Simulation summary

AlIn2Ga3As6 [P31m] / r2SCAN / volume of the conventional unit cell: 295.1 Å³ / number of atoms in the cell: 12
SrLuRu4Ge4 [P4/mmm] / r2SCAN / volume of the conventional unit cell (Z = 1): 182.9 Å³ / volume per atom: 18.29 Å³
Mo3SbTe5 [P-3m1] / r²SCAN+D4 / volume of the conventional unit cell (18 atoms): 467.1 Å³ / volume per atom: 25.95 Å³
HfZr2GeO8 [Cm] / SevenNet-0 (machine-learned potential) / volume of the conventional unit cell (Z = 2): 330.8 Å³ / volume per atom: 13.78 Å³
ZrNF [F-43m] / PBEsol / volume of the conventional unit cell (Z = 4): 136.6 Å³
Li2GeTcO5 [P4/nmm] / r²SCAN+rVV10 / volume of the conventional unit cell (Z = 2): 189.0 Å³
Ga2AlP3 [P3m1] / PET-MAD-S 1.6 (machine-learned potential) / volume of the conventional unit cell (Z = 2): 244.4 Å³
Al2PSb [R3m] / PET-OMAD-S (machine-learned potential) / volume of the conventional unit cell (hexagonal axes): 293.7 Å³ / number of formula units Z: 3
C8H6Br2O4 [P21/c] / r²SCAN+rVV10 / volume of the conventional unit cell (Z = 2): 449.6 Å³ / volume per atom: 11.24 Å³
BiInS3 [Pnma] / vdW-DF-cx / volume of the conventional unit cell (20 atoms): 472.4 Å³ / volume per atom: 23.62 Å³
Ni5AuCo2 [I4/mmm] / r2SCAN / volume of the conventional unit cell (16 atoms): 186.4 Å³ / volume per atom: 11.65 Å³
Hf3Cu2Ag [Cmm2] / r2SCAN / volume of the conventional unit cell (Z = 4): 422.3 Å³ / volume per atom: 17.60 Å³
La8Ge5Te [I-4] / PBEsol / volume of the conventional unit cell: 794.6 Å³ / number of atoms in the cell: 28 / volume per atom: 28.38 Å³
Ag2ZnBr2I2 [P1] / PBEsol / volume of the conventional unit cell (7 atoms): 218.5 Å³ / volume per atom: 31.21 Å³
BaPoO3 [Imma] / r²SCANh / volume of the conventional unit cell: 336.8 Å³ / number of formula units Z: 4
Ir3Zn5 [Amm2] / r2SCAN / volume of the conventional unit cell (Z = 2): 221.0 Å³